Simulation summary

Formula	Symmetry	System	Method	Remark	Result	observed
crystalline Tc3Ir on top of Al2O3, interfacial oxygen 2 nm⁻²	-	-	DFT-r2SCAN	a learned potential made the glass	vacuum work function of the separated metal slab 5.263 eV; unrelaxed Wad 1.942 J/m2	-
ruthenium diselenide	Pa-3, cubic	-	r²SCAN + spin-orbit coupling	The undoped crystal's own electrons and holes change the coefficient by 10 μV/K or more up to 10¹⁹ per cm³ at 600 K and up to 10²⁰ at 900 K, and the second set's often at heavier doping and lower temperature too. Those values, of which some even have their sign reversed, hang on the gap, and on giving electrons and holes the same relaxation time. r2SCAN usually makes a gap too narrow. HSE06 gives these bands a gap of 1.24 eV	S (undoped, 300 K) -585 μV/K; S (undoped, 600 K) -301 μV/K; S (undoped, 900 K) -203 μV/K	-
VTi2SiP5	C2/m, monoclinic	-	r²SCAN+rVV10	-	mean atomic volume 15.2 Å³/atom	-
Cu5F8	C2/m, monoclinic	-	DFT-HSE06	-	calculated band gap in one spin channel 4.05 eV	-
ZrRhAs	F-43m	-	DFT-r2SCAN	-	maximum longitudinal piezoelectric modulus e 0.12 C/m2; highest longitudinal piezoelectric charge constant d 0.8 pC/N; largest piezoelectric shear constant d 1.3 pC/N; magnitude of the hydrostatic piezoelectric coefficient dh 0.0 pC/N; largest longitudinal piezoelectric voltage constant 4.1 mV m/N; highest thickness coupling coefficient k_t² 0.0 %	-
vanadium monoboride	Pnma, orthorhombic	-	DFT-r2SCAN	-	ρ 5.686 g/cc; mean NN distance 2.008 Å; lattice constant a 5.653 Å; lattice constant b 2.968 Å; cell length c 4.299 Å; average distance between V and its 7 nearest neighbours 2.248 Å	VB (Cmcm): density 5.6 g/cm³
In2S3	I41/amd	holes	r²SCAN + spin-orbit coupling	-	thermoelectric power at room temperature and a carrier density of 1e+18 cm⁻³ 632 μV/K; thermoelectric power at room temperature and a carrier density of 1e+19 cm⁻³ 433 μV/K; thermoelectric power at room temperature and a carrier density of 1e+20 cm⁻³ 233 μV/K; thermoelectric power at room temperature and a carrier density of 1e+21 cm⁻³ 35 μV/K	-
MgNi8	I4/mmm	-	DFT-r2SCAN	-	absorption cross section per particle volume (C_abs/V) for a small sphere immersed in water, 400 to 700 nm 16 μm²/μm³; absorption cross section per particle volume (C_abs/V) for a small sphere immersed in water, 700 to 1350 nm 3.8 μm²/μm³	-
CdCrBaH6	P-6m2, hexagonal	-	DFT-r2SCAN	-	shortest Cr–H distance 1.73 Å; shortest Cd–H distance 2.02 Å; shortest Ba–H distance 2.82 Å	-
LiC5H3O2N4·2H2O	P1, triclinic	p-type carriers	r²SCAN + spin-orbit coupling	The holes are so heavy that they may hop rather than move in bands, which the calculation assumes	max. power factor/τ (T = 300 K) 6.3 ×10¹⁰ W/(m K² s); max. power factor/τ (T = 600 K) 5.2 ×10¹⁰ W/(m K² s); max. power factor/τ (T = 900 K) 3.9 ×10¹⁰ W/(m K² s)	-
Cr3InZn2S8	R-3m, rhombohedral	T/K = 600	DFT-r2SCAN	-	phonon frequency below which 50% of the heat is carried 45 1/cm; phonon frequency below which 90% of the heat is carried 149 1/cm	-
CuMnGaS4	P4122	-	DFT-r2SCAN	-	Vzz(Cu) 1.32 ×10²¹ V/m²; copper electric field gradient (EFG) asymmetry parameter 0.77; modulus of the copper nuclear quadrupole coupling e²Qq/h 7.00 MHz; highest zero-field quadrupole resonance frequency of the Cu nuclei 3.83 MHz; Vzz(Mn) -0.47 ×10²¹ V/m²; manganese electric field gradient (EFG) asymmetry parameter 0.56	-
Ni2CaBaSi2	P4mm, tetragonal	-	OFR2	-	ΔHf -0.53 eV per atom	-
IrMoTiO9	P4mm, tetragonal	-	DFT-HSE06	doubtful: the cell isn't fully relaxed	D(E) averaged from about 0.4 eV below to about 0.4 eV above EF 0.131 states/eV per atom; maximum local spin moment 0.851 μB	-
Ag4LiI5	R-3m	-	optB88-vdW	doubtful: it includes the strain energy of another functional's geometry	ΔHf -0.66 eV per atom	-
Mg2CrGa3	Cmcm	-	DFT-r2SCAN	-	Fermi-level DOS projected onto Cr 3d orbitals (per eV per Cr atom) 0.47; Fermi-level DOS projected onto Ga 4s orbitals (per eV per Ga atom) 0.039; Fermi-level DOS projected onto Ga 4p orbitals (per eV per Ga atom) 0.25	-
amorphous BCaSiOxNy (B:Ca:Si = 62:21:17, O:N = 68:32)	-	-	r²SCAN+rVV10	a learned potential made the glass	electronic dielectric constant εel 2.86; static dielectric constant 6.89	-
SnPbSi2O8	Cmmm	-	SCAN	-	mean atomic volume 10.3 Å³/atom	-
NiCo2Fe2	R3m, rhombohedral	-	EAM (force field)	-	bulk modulus B 146 GPa	-
Rb2TiW3O12	C2	-	DFT-r2SCAN	-	mean atomic volume 15.1 Å³/atom	-
Ga8PAs5Sb2	R3m, rhombohedral	-	DFT-HSE06	doubtful: it includes the strain energy of another functional's geometry	ΔHf -0.38 eV per atom	-
NbBaSbO6	P-31c, trigonal	-	DFT-r2SCAN	-	electron–LO-phonon coupling constant αe 4.28; Eb (electron polaron) 230 meV; hole Fröhlich coupling constant 4.27; E_bind of the hole polaron 252 meV; hole-polaron mass m_pol 4.7 m₀; average ħω_LO 55 meV	-
ZnAl2B28	P1	holes	r²SCAN + spin-orbit coupling	The undoped crystal's own electrons and holes change the coefficient by 10 μV/K or more up to 10¹⁹ per cm³ at 900 K, and the second set's often at heavier doping and lower temperature too. Those values hang on the gap, and on giving electrons and holes the same relaxation time. r2SCAN usually makes a gap too narrow. HSE06 gives these bands a gap of 1.27 eV	thermoelectric power at 900 K and a carrier density of 1e+18 cm⁻³ 109 μV/K; thermoelectric power at 900 K and a carrier density of 1e+19 cm⁻³ 455 μV/K; thermoelectric power at 900 K and a carrier density of 1e+20 cm⁻³ 307 μV/K; thermoelectric power at 900 K and a carrier density of 1e+21 cm⁻³ 121 μV/K	-
Al12Mn5Eu2	R-3m, rhombohedral	Si at infinite dilution	DFT-r2SCAN	it replaces Mn; with a chemical potential of -0.49 eV for the replaced atom	solution energy referenced to the solute's elemental chemical potential -0.08 eV	-
Co5ZrSc4	P4/mmm, tetragonal	-	DFT-r2SCAN	-	ρλ along the worst axis 20.1 ×10⁻¹⁶ Ω m²; current spin polarisation P 47 %	-
InZnPd2Sc4	R-3m, rhombohedral	-	DFT-r2SCAN	-	Fermi-level DOS projected onto Sc 3d orbitals (per eV per Sc atom) 0.74; Fermi-level DOS projected onto Pd 4d orbitals (per eV per Pd atom) 0.26; Fermi-level DOS projected onto Zn 3d orbitals (per eV per Zn atom) 0.010; Fermi-level DOS projected onto In 5s orbitals (per eV per In atom) 0.033; Fermi-level DOS projected onto In 5p orbitals (per eV per In atom) 0.41	-
PtPdNd2O5	P4_1, tetragonal	temperature: 300	Boltzmann equation in r²SCAN	-	BTE-calculated mean phonon thermal conductivity κph at room temperature using the r²SCAN functional 6.23 W/mK; smallest principal value of the lattice thermal conductivity tensor at room temperature calculated with the r²SCAN functional 6.00 W/mK; lattice thermal conductivity anisotropy ratio κ_max/κ_min at room temperature (BTE, r2SCAN) 1.11; average relative linewidth ⟨Γ/ω⟩ at room temperature from the r2SCAN phonon Boltzmann equation 1.08 %; coherence fraction κC/(κP + κC) at room temperature from r2SCAN BTE calculations 6.89 %	-
Zn5CuPt4	P4/mmm, tetragonal	-	DFT-r2SCAN	-	absorption cross section per particle volume (C_abs/V) for a small sphere immersed in water, 400 to 700 nm 23 μm²/μm³; absorption cross section per particle volume (C_abs/V) for a small sphere immersed in water, 700 to 1350 nm 4.5 μm²/μm³	-
NiPd4Ag	P4/mmm	-	DFT-r2SCAN	-	mean atoms-in-molecules (AIM) charge on Ni 0.36 e; mean atoms-in-molecules (AIM) charge on Pd -0.12 e; mean atoms-in-molecules (AIM) charge on Ag 0.13 e	-
CrSrLi2N3	Pbca, orthorhombic	-	DFT-r2SCAN	-	modulus of the chromium nuclear quadrupole coupling e²Qq/h 13.3 MHz; highest zero-field quadrupole resonance frequency of the Cr nuclei 7.02 MHz	-
Sn6Rh7Y4	Im-3m, cubic	-	DFT-r2SCAN	-	optical reflectivity R at 450 nm 51 %; optical reflectivity R at 550 nm 50 %; optical reflectivity R at 633 nm 58 %; optical reflectivity R at 650 nm 58 %	-
YFrTe2	P6_3/mmc, hexagonal	-	DFT-PBEsol	-	ΔHf -1.36 eV per atom	-